DFT results

Formula  Space group  Case  Theory  Remark  Energy of defect formation with the Fermi level at the gap centre [eV]
strontium calcium silicide (SrCaSi)  Pnma  native Ca interstitial (Ca_i), defect formation energy minimized over growth conditions  r2SCAN with HSE06 band edges  -  1.82
Cu2MgSiSe3S  Cm  interstitial H, in the growth that favours it most  r2SCAN with HSE06 band edges  -  1.74
Cu2CdSiTe2S2  Fmm2  N at the S position (N_S), defect formation energy minimized over growth conditions  r2SCAN with HSE06 band edges  -  2.73
Cu2MgSiTeSe3  Cm  interstitial H, in the growth that favours it most  r2SCAN with HSE06 band edges  -  1.48
BaGa2Si2O8  C2/c  interstitial O, in the growth that favours it most  r2SCAN with HSE06 band edges  -  2.80
Sc2S3 (scandium sesquisulfide)  Fddd  Zr at the Sc position (Zr_Sc), 16g site at (0.12, 0.12, 0.04), under growth conditions most favorable to the defect  r2SCAN with HSE06 band edges  further charges may be stable  -0.65
strontium calcium phosphide (SrCa4P8)  C2/m  Si at the P position (Si_P), most favourable growth environment for this defect, position 4i, (x, y, z) = (0.45, 0, 0.34)  r2SCAN with HSE06 band edges  further charges may be stable  0.01
PtP2O6  Pmna  C at the O position (C_O), 4g site at (0.25, 0.35, 0.25), under growth conditions most favorable to the defect  r2SCAN with HSE06 band edges  further charges may be stable  6.12
Zn2SnSiP4  I-4  P vacancy, in the growth that favours it most  r2SCAN with HSE06 band edges  -  1.96
AgBi3O2(PO4)2  P1  F on O's site, site 1a at 0.82 0.35 0.01, in equilibrium with the phases into which the crystal would decompose  r2SCAN with HSE06 band edges  -  0.96
RbZn(HSeO3)2Cl  P2/c  S at the Cl position (S_Cl), defect formation energy minimized over growth conditions  r2SCAN with HSE06 band edges  -  4.53
Bi6HfO8(PO4)2  C2  native Hf interstitial (Hf_i), defect formation energy minimized over growth conditions  r2SCAN with HSE06 band edges  further charges may be stable  3.17